Calculations on NbTiO4 (C2/m) with PBEsol+DMFT yield a Sommerfeld coefficient γ of 6.414 mJ/(mol K²). Calculations on RbTiBr3 (P63/mmc) (-1.6% biaxial strain in the (11-20) plane) with PBEsol+DMFT yield a Sommerfeld coefficient γ of 50.55 mJ/(mol K²).